Simulation summary

CeMoO4Cl (space group Pc) was studied in r2SCAN+rVV10, where its heat of formation equals -2.77 eV per atom.
PbZnOTe (space group P63mc) was studied in MACE-MPA-0 (machine-learned potential), where its heat of formation equals -0.87 eV per atom.
Hf2Cr3Si (space group P63/mmc) was studied in r²SCAN, where its heat of formation equals -0.22 eV per atom.
Within r2SCAN+rVV10, RbTlIn2Te4 (space group P4/mcc) is found to have a heat of formation of -0.68 eV per atom.
Within r²SCAN, CaMgSi (space group Pnma) is found to have a heat of formation of -0.50 eV per atom.
CeAm2O4 (space group Pbam) was studied in r2SCAN+U, where its heat of formation equals -3.36 eV per atom.
Ag2MnSb2S6 (space group C2/m) was studied in r²SCAN, where its heat of formation equals -0.35 eV per atom.
Within r²SCAN, Ta3B2 (space group P4/mbm) is found to have a heat of formation of -0.74 eV per atom.
Hf3ZrN (space group Pm-3m) was studied in BEEF-vdW, where its heat of formation equals -0.68 eV per atom.
Within MS1, In2Al2AsSb3 (space group P-4m2) is found to have a heat of formation of -0.20 eV per atom.
Within r²SCAN, Ag2In (space group Immm) is found to have a heat of formation of -0.03 eV per atom.
Ti2GeN (space group P63/mmc) was studied in r²SCAN, where its heat of formation equals -1.30 eV per atom.
Fe3PaO8 (space group Cm) was studied in r2SCAN+U, where its heat of formation equals -2.05 eV per atom.
Within r2SCAN+rVV10, TaSb2 (space group C2/m) is found to have a heat of formation of -0.20 eV per atom.
Within HSE06, CaPtGe2 (space group R-3m) (remark: doubtful: it includes the strain energy of another functional's geometry) is found to have a heat of formation of -0.72 eV per atom.
W3Ni (space group P4/nmm) was studied in r²SCAN, where its heat of formation equals 0.05 eV per atom.